Zn₄OTeS₂ (No. 111)
functional: OFR2
energy of mixing from Zn4OS3 and Zn4OTe3 in the P-43m structure: 44.55 meV/atom